Simulation summary

| formula | symmetry | theory | remark | result |
|---|---|---|---|---|
| lead zirconate titanate 50/50 | Cm, #8 | optB88-vdW | - | cell volume V 277.6 Å³; number of atoms in the cell 20 |
| Cs2NaInCl6 | Fm-3m | DFT (PBEsol) | - | unit-cell volume 1152 Å³; number of formula units Z 4 |
| Bi2S2Se | R3m, #160 | DFT (LDA) | - | volume of the conventional unit cell (hexagonal axes, Z = 3) 381.6 Å³; volume per atom 25.44 Å³ |
| RbCu3Ni4(P2O6F)(P2O7)3 | P1, #1 | r2SCAN+U | - | unit cell volume (Z = 1) 507.8 Å³ |
| Cs2HgPtCl6 | I4/mmm, #139 | r2SCAN+rVV10 | - | unit cell volume 588.6 Å³; number of formula units Z 2; volume per atom 29.43 Å³ |
| Ni2Zn3Si | Fd-3m | DFT (r2SCAN) | - | unit cell volume 1188 Å³; number of atoms in the cell 96 |
| NaCaSb | P-62m, #189 | r2SCAN+rVV10 | - | cell volume V 256.6 Å³; number of formula units Z 3; volume per atom 28.51 Å³ |
| ZrV3C4 | Pm-3m, #221 | r2SCAN-L | - | volume of the unit cell (8 atoms) 80.68 Å³ |
| W3VS8 | Pmm2 | GFN1-xTB (tight binding) | - | unit-cell volume 198.2 Å³; number of atoms in the cell 12 |
| Cs2PtCl3F3 | Fmm2 | DFT (r2SCAN) | - | conventional cell volume (36 atoms) 943.9 Å³ |
| CdHgS2 | P3m1, #156 | PET-OMAD-S (machine-learned potential) | - | unit cell volume (4 atoms) 100.1 Å³ |
| copper indium disulfide | P3m1, #156 | PET-MAD-S 1.6+D3(BJ) (machine-learned potential) | - | volume of the unit cell 83.41 Å³; number of atoms in the cell 4 |
| Sr2Ga2Si2PN5 | P1, #1 | DFT (r2SCAN) | - | cell volume V (12 atoms) 170.1 Å³ |
| Pt31GeS32 | Cm | r2SCANh | - | cell volume (128 atoms) 2390 Å³ |
| AlIn3N4 | Pm-3m, #221 | DFT (PBEsol) | - | conventional cell volume 93.12 Å³; number of formula units Z 1; volume per atom 11.64 Å³ |
| niobium gallium carbide MAX phase | - | PET-OMAD-S (machine-learned potential) | - | unit cell volume 113.5 Å³; number of formula units Z 2 |
| ThCN | C2/m, #12 | r2SCAN+rVV10 | - | conventional cell volume (12 atoms) 201.4 Å³; volume per atom 16.78 Å³ |
| CoZrI5Br | C2/m, #12 | r2SCAN+U | - | cell volume V (Z = 4) 1361 Å³ |
| ScPt3Ga2 | P6_3/mmc, #194 | DFT (r2SCAN) | - | volume of the unit cell 192.1 Å³; number of formula units Z 2 |
| Sc2Os2O7 | Fd-3m, #227 | DFT (r2SCAN) | - | unit-cell volume 972.7 Å³; number of formula units Z 8; volume per atom 11.05 Å³ |
| Mg2AgH5 | Cmcm, #63 | PBE0-1/3 | - | unit cell volume 349.2 Å³; number of formula units Z 4 |
| Ta3WAl12 | Immm, #71 | SevenNet-l3i5 (machine-learned potential) | - | volume of the conventional unit cell 502.6 Å³; number of atoms in the cell 32; volume per atom 15.71 Å³ |
| yttrium hexaboride | Pm-3m, #221 | DFT (PBEsol) | - | unit-cell volume (7 atoms) 67.89 Å³ |
| Ti2VB2 | P4/mbm, #127 | DFT (r2SCAN) | - | unit cell volume (10 atoms) 112.6 Å³ |
| MnPd2 | Pnma | CHGNet 0.3.0 (machine-learned potential) | doubtful: it relaxed to a cell whose proportions differ from the given one's by over 8% | unit cell volume 181.7 Å³; number of atoms in the cell 12 |
| In3GaP4 | Pm | DFT (PBEsol) | - | unit cell volume (8 atoms) 191.9 Å³; volume per atom 23.98 Å³ |
| Pt2InSn2 | P6_3/mmc, #194 | DFT (r2SCAN) | - | unit cell volume 214.9 Å³; number of atoms in the cell 10 |
| Ni6PtGe4 | P3m1 | PET-OMat-S (machine-learned potential) | - | unit cell volume (11 atoms) 147.9 Å³ |
| iron monosulfide | R-3m, #166 | DFT (LDA) | - | volume of the conventional unit cell (hexagonal axes) 76.66 Å³; number of formula units Z 3 |
| Li2SrSe2 | P-3m1 | hybrid DFT (HSE06) | - | unit cell volume 115.4 Å³; number of atoms in the cell 5; volume per atom 23.07 Å³ |
| TiHfV2N4 | P3m1, #156 | DFT (r2SCAN) | - | unit cell volume 90.64 Å³; number of formula units Z 1 |
| CaLa4N4 | I4/m | DFT (PBEsol) | - | volume of the unit cell 354.4 Å³; number of formula units Z 2; volume per atom 19.69 Å³ |